DFT-PBEsol gives the (100) face of orthorhombic Sr2MgBi2 (space group Cmc21) (9.7 Å thick) a surface formation energy of 0.73 J/m².
r2SCAN+rVV10 predicts that monoclinic LiRaBiSe3 (space group P21/m) has an E_hull of 0.0 meV per atom, a cohesive energy of the solid of 3.63 eV/atom, a density of 6.39 g/cm³ and a formation enthalpy with spin-orbit coupling of -1.256 eV/atom.
r2SCAN+rVV10 predicts that amorphous Ge31Sb16As11Se42 (remark: a learned potential made the glass) has a harmonic specific heat at 100 K of 0.212 kJ/(kg K), a harmonic specific heat at 150 K of 0.251 kJ/(kg K), a harmonic specific heat at 200 K of 0.270 kJ/(kg K), a harmonic specific heat at 250 K of 0.280 kJ/(kg K), a harmonic specific heat at 300 K of 0.285 kJ/(kg K) and a harmonic specific heat at 400 K of 0.291 kJ/(kg K).
r2SCAN+rVV10 predicts that monoclinic K3DyAs2S8 (space group C2/c) has an electron density-of-states effective mass of 1.0 m0, an electron effective density of states (Nc) at 300 K of 2.6e+19 per cm³, a ΔE to next CB of 0.29 eV, a hole effective mass of 1.3 m0, a density of states effective mass of holes of 1.5 m0 and a VB effective density of states at 300 K of 4.7e+19 per cm³.
hybrid DFT (HSE06) gives IrSCl (space group P63mc) a calculated minimum vertical gap between the valence and conduction bands of 2.91 eV.
r2SCAN+rVV10 gives orthorhombic RbPb2NpCl8 (space group Pmmm) an E_hull of 54 meV per atom, a cohesive energy of the solid of 3.79 eV/atom, a density of 4.92 g/cm³ and a formation enthalpy with spin-orbit coupling of -1.842 eV/atom.
DFT (r2SCAN) predicts that Ba2Pd6GeSb (space group C2/m) has an average volume per atom of 23.0 Å^3/atom.
DFT-PBEsol gives AlB4N4P (space group R3m) (+3.6% shear strain between [11-20] and [1-100]) a minimum optical phonon frequency ω_min at the Γ point (imaginary modes negative) of 155.3 cm-1.
DFT-PBEsol predicts that tetragonal LiB7As2P6 (space group P-42m) has an average volume per atom of 12.9 Å^3/atom.
DFT (r2SCAN) gives monoclinic Sc3GaN4 (space group C2/m) a mean bond length between the Ga site and its 6 nearest neighbours of 2.197 Å.
r2SCAN with HSE06 band edges predicts that the H interstitial (H_i) in orthorhombic MgSe2O5 (space group Pbcn) (defect formation energy minimized over growth conditions) has an E_f(q = +1, EF = E_VBM) of -0.89 eV, an E_f(q = 0, EF = E_VBM) of 1.40 eV and an E_f(q = -1, EF = E_VBM) of 4.53 eV.
r2SCAN with HSE06 band edges predicts that the As vacancy (V_As) in tetragonal BeZnSn2As4 (space group I-4) (defect formation energy minimized over growth conditions) has a defect formation energy E^f for a mid-gap Fermi level of 1.49 eV.
r2SCAN+rVV10 gives monoclinic K7Fe5S10 (space group C2/c) a ⟨q_Bader⟩(K) of 0.82 e, a ⟨q_Bader⟩(Fe) of 1.09 e and a ⟨q_Bader⟩(S) of -1.12 e.
DFT (r2SCAN) predicts that Ag2SeF6 (space group P42/mnm) has a depth of the electron polaron state below the conduction band minimum of 3.16 eV, an energy gain on self-trapping of an excess electron of 1.46 eV and an electron self-trapping energy at a metal or metalloid site of 0.00 eV.
DFT (r2SCAN) predicts that tetragonal NaZnVO4 (space group I-4) has a me* (∥ ab) of 2.0 m0 and an electron effective mass along c of 1.8 m0.
DFT (r2SCAN) gives orthorhombic La2Pt4In3 (space group Cmce) a g(EF) of 0.50 per eV per atom.